First-principles data

Cd2BeS2Se (No. 44) was studied in PBE, where its conventional cell volume equals 273.8 Å³, its number of atoms in the cell equals 12 and its volume per atom equals 22.81 Å³. Rh4Zn3As (No. 229) was studied in r2SCAN, where its conventional cell volume equals 214.4 Å³ and its number of formula units Z equals 2. Ge2Sn2S3Se (No. 166) was studied in PET-OMAD-S (machine-learned potential), where its conventional cell volume (hexagonal axes) equals 522.9 Å³, its number of formula units Z equals 3 and its volume per atom equals 21.79 Å³. Na2LiAlF6 (P21/c) was studied in r2SCAN, where its conventional cell volume (Z = 2) equals 206.8 Å³ and its volume per atom equals 10.34 Å³.